Calculated properties

Compound	Space group	System	Theory	Remark	Computed band gap [eV]	observed
zinc-blende ZnSe	F-43m	-1.5% biaxial strain in the (001) plane	HSE06@PBE	-	2.38	unstrained ZnSe (sphalerite, F-43m): band gap = 2.58 eV (at Γ)
scheelite hafnium germanate	-	-	DFT-HSE06	-	6.25	-
iron(II) selenide	P4/nmm, #129	2D form, layer count 2	rev-vdW-DF2	doubtful	0.00	-
Na2CuF4	I4/mmm	-	DFT-HSE06	-	1.65	-
zinc indium selenide	I-4, #82	-	PBE0@PBE	-	2.47	band gap = 1.82 eV (defect chalcopyrite, photoelectric)
K2Te	Fm-3m	-	r2SCANh	-	3.17	-
TlLaCd3Se5	R3m, #160	-	r2SCAN+rVV10	-	1.29	-
LuB2C2	P4/mbm, #127	-	r2SCAN+rVV10	-	0.00	LuB2C2 (phase not stated): band gap = 0 eV (a metal, no gap)
zircon-type yttrium orthovanadate	-	-	DFT-PBEsol	-	2.88	band gap = 3.5 eV (host of activated phosphor)
Na3AgO	Pm-3m, #221	biaxial ε_∥ = -0.8%, (001) plane	HSE06@PBE	-	0.46	-
Na3PSe4	P-43m	-	HSEsol	-	3.58	-
LiBSiO4	I-4, #82	-	HSE06@PBE	-	8.48	-
TiSi5N8	I-4, #82	-	DFT-HSE06	-	4.15	-
Cs2TiPCl	P-6m2	-	DFT-HSE06	-	0.00	-
rocksalt potassium chloride	-	-	DFT-PBE	-	5.08	band gap = 8.69 eV
NdRu2SiC	Cmcm, #63	-	DFT-PBE	4f levels left out	0.00	-